| formula | symmetry | system | method | result | observed |
|---|---|---|---|---|---|
| Ti<sub>2</sub>ZnAl<sub>3</sub> | P6<sub>3</sub>/mmc | (10-10) slab, 8.9-Å-thick slab | r2SCAN+rVV10 | density of states N(E) averaged over approximately E<sub>F</sub> ± 0.2 eV 0.796 states/eV per atom | - |
| NaAgZn<sub>2</sub>F<sub>6</sub> | C2/c | - | HSE06 hybrid DFT | calculated E<sub>g</sub>^dir 4.29 eV; calculated band gap with SOC 4.16 eV | - |
| TlZnPO<sub>4</sub> | P2<sub>1</sub> | (100) slab, Tl termination above O, from the bulk band edges | HSE06 hybrid DFT | CBM depth below vacuum 1.96 eV | - |
| Ti3VAl2 | Cmmm | - | r2SCAN meta-GGA | density of states at the Fermi energy 0.69 per eV per atom | - |
| VFe<sub>5</sub>Al<sub>2</sub> | I4/mmm | - | r2SCAN meta-GGA | interband imaginary permittivity ε″ at 0.5 eV 63; interband imaginary permittivity ε″ at 0.75 eV 42; interband imaginary permittivity ε″ at 1 eV 34; interband imaginary permittivity ε″ at 1.25 eV 29; interband imaginary permittivity ε″ at 1.5 eV 24; interband imaginary permittivity ε″ at 2 eV 24 | - |
| Ba<sub>5</sub>Bi<sub>2</sub>OSe | P4/mmm | - | HSE06 + spin-orbit coupling | undoped electrical conductivity over relaxation time along the a axis at room temperature 0.00028 ×10¹⁸ per Ω m s; undoped electrical conductivity over relaxation time along the a axis at 600 K 0.054 ×10¹⁸ per Ω m s; undoped electrical conductivity over relaxation time along the a axis at 900 K 0.39 ×10¹⁸ per Ω m s; undoped electrical conductivity over relaxation time along the c axis at room temperature 2.9e-05 ×10¹⁸ per Ω m s; undoped electrical conductivity over relaxation time along the c axis at 600 K 0.0052 ×10¹⁸ per Ω m s; undoped electrical conductivity over relaxation time along the c axis at 900 K 0.037 ×10¹⁸ per Ω m s | - |
| Mn3CoSi4 | R3 | - | r2SCAN meta-GGA | maximum local magnetic moment 2.11 μB; net magnetization 0.79 T; absolute DOS spin polarization at E<sub>F</sub> 57 %; min(E<sub>non</sub>-FM) − E<sub>FM</sub> 34 meV per magnetic atom | - |
| Ti<sub>2</sub>InC | P6<sub>3</sub>/mmc | - | anisotropic Eliashberg theory in r2SCAN | Tc within anisotropic Migdal-Eliashberg theory at the r2SCAN level 0.0 K | superconducting temperature 3.1 K |
| beta-BaV<sub>2</sub>(P<sub>2</sub>O<sub>7</sub>)<sub>2</sub> | - | - | r2SCAN+U and HSE06 | vibrational frequency with the highest IR intensity 1069 cm⁻¹; integrated intensity of the strongest infrared absorption band 2813 km/mol; total infrared absorption intensity 18949 km/mol; wavenumber of the highest-lying longitudinal polar phonon 1280 cm⁻¹ | - |
| RbKZnS | F-43m | - | r2SCAN meta-GGA | volume per atom 30.2 Å³ per atom | - |
| C15 TiFe<sub>2</sub> | - | - | r2SCAN meta-GGA | optical reflectivity R at 450 nm 51 %; optical reflectivity R at 550 nm 62 %; optical reflectivity R at 633 nm 65 %; optical reflectivity R at 650 nm 65 % | - |
| YGe3 | Cmcm | - | r2SCAN meta-GGA | elastic stiffness C11 138 GPa; elastic stiffness C12 42.5 GPa; elastic stiffness C13 50.2 GPa; elastic stiffness C22 150 GPa; elastic stiffness C23 47.1 GPa; elastic stiffness C33 158 GPa | - |